crystal & symmetry & method & conduction band edge spin splitting (HSE06+G0W0 with SOC) [eV] & SOC-corrected G₀W₀ bandgap (HSE06 starting point) [eV] & energy of the lowest unoccupied d state above the CBM (G0W0 on HSE06, with SOC) [eV] \\
\hline
V₃Ca₂O₈ & C2/m & spin-polarised G0W0@HSE06 (with r2SCAN+U's spin-orbit coupling added) & 0.50 & 2.85 & 0.00 \\